DFT results

AMSET without the carriers' screening of phonons (r2SCAN's bands fitted to HSE06's, with spin-orbit coupling) gives orthorhombic ordered Hg0.5Zn0.5Se [Pna21, orthorhombic] (temperature: 600, bands: hse06, carriers: electrons, doping: 19) a Seebeck coefficient with 10¹⁹ electrons per cm³ at 600 K by AMSET of -113 μV/K, a peak power factor with electrons at 600 K by AMSET of 3.4 μW/(cm K²), a peak power factor with electrons at 600 K by AMSET along the best axis of 3.7 μW/(cm K²), a ratio of the best axis's peak power factor with electrons at 600 K by AMSET to the worst axis's at that doping of 1.2 and a peak figure of merit with electrons at 600 K for an assumed lattice of 0.17. AMSET without the carriers' screening of phonons (r2SCAN's bands fitted to HSE06's, with spin-orbit coupling) gives orthorhombic CdCu2SiTe2Se2 [Fmm2, orthorhombic] a Seebeck coefficient with 10¹⁹ electrons per cm³ at 600 K by AMSET of -240 μV/K and a rate at which polar phonons scatter electrons in the pure crystal at 600 K of 42.8 per ps. AMSET without the carriers' screening of phonons (r2SCAN's bands fitted to HSE06's, with spin-orbit coupling) predicts that tetragonal Ga2Te5 [I4/m, tetragonal] (temperature: 600, bands: hse06, carriers: electrons, doping: 19) has a Seebeck coefficient with 10¹⁹ electrons per cm³ at 600 K by AMSET of -356 μV/K, a peak power factor with electrons at 600 K by AMSET of 31.5 μW/(cm K²), a peak power factor with electrons at 600 K by AMSET along the best axis of 42.9 μW/(cm K²), a ratio of the best axis's peak power factor with electrons at 600 K by AMSET to the worst axis's at that doping of 1.7 and a peak figure of merit with electrons at 600 K for an assumed lattice of 1.07.